PBEsol predicts that NbMoAg₂Al₄ (space group P4̄m2) has a unit-cell volume of 126.2 Å³, a number of atoms in the cell of 8 and a volume per atom of 15.78 Å³. r2SCAN gives Pt₂Ru₂GeSi₃ (space group Pm) a unit-cell volume of 116.1 Å³, a number of atoms in the cell of 8 and a volume per atom of 14.51 Å³. r2SCAN gives NaBa₂Cd₆ (space group I4₁/amd) a unit-cell volume of 1039 Å³, a number of formula units Z of 4 and a volume per atom of 28.86 Å³. PBEsol predicts that Ca2NiSi3 (space group Pmmn) has a unit-cell volume (Z = 2) of 222.2 Å³.